DFT results

We ran HSE06 hybrid DFT on monoclinic Cr2 Fe1 Na1 O8 in #12 and found that its average of the 6 shortest interatomic distances from the Fe site is 1.998 angstrom.